compound & space group & functional & remark & result \\
\hline
NaLi2Tl3F12 & P3 & DFT-r2SCAN & - & magnetic moment 0.00 μB per formula unit \\
LaCoGe3 & I4mm, #107 & HSE06+D3 & - & net moment per formula unit 0.00 μB \\
EuY2O4I & P4/mmm & LDA+U+SOC & another spin order may be lower & magnetic moment per formula unit 5.96 μB \\
DyHBr2 & P6_3/mmc, #194 & HSE06+D3(BJ) & another spin order may be lower & magnetic moment per formula unit 5.0 μB \\
MnFe3Ni & I4mm, #107 & DFT-PBEsol & another spin order may be lower & net moment per formula unit 8.33 μB \\
Ba2SrGe2 & P4/mbm, #127 & DFT-r2SCAN & - & total spin moment 0.00 μB per formula unit \\
Zr2CrMn2Fe & C2/m, #12 & DFT (LDA) & doubtful; another spin order may be lower & net magnetic moment 3.03 μB/formula unit \\
LiMnVF6 & P4_2nm, #102 & DFT-HSE06 & other calculations of this phase find no net moment & total spin moment per formula unit 7.00 μB \\
pseudo-hollandite TlCr5Se8 & - & PBE0 & - & total spin moment 15.00 μB per formula unit \\
MnCr4VS8 & P2/m, #10 & DFT-r2SCAN & - & magnetic moment 0.00 μB per formula unit \\
MoFe2GaN & P4/mmm, #123 & DFT-HSE06 & doubtful & magnetic moment per formula unit 4.28 μB \\
MoO2 (molybdenum dioxide) & I4/m, #87 & r2SCAN+U & - & total magnetic moment 2.00 μB per formula unit \\
Ca2UO5 (dicalcium uranate) & P2_1/c, #14 & HSEsol & - & total spin moment 0.00 μB per formula unit \\
Zr2Mo3Al & P6_3/mmc, #194 & DFT-r2SCAN & - & total spin moment 0.00 μB/formula unit \\
FeV2Si2 & P4/mbm, #127 & DFT-r2SCAN & other calculations of this phase find no net moment & magnetic moment per formula unit 2.82 μB \\
ScFeCo & Imma, #74 & mBEEF & - & total spin moment 3.04 μB per formula unit \\